[r2SCAN] Pd₃S (Cmcm): lattice vibrational entropy at 50 K = 18.4 J/(mol K), lattice vibrational entropy at 100 K = 52.4 J/(mol K), lattice vibrational entropy at 200 K = 105.6 J/(mol K), lattice vibrational entropy at 298 K = 141.6 J/(mol K), lattice vibrational entropy at 600 K = 208.8 J/(mol K), lattice vibrational entropy at 1000 K = 259.2 J/(mol K)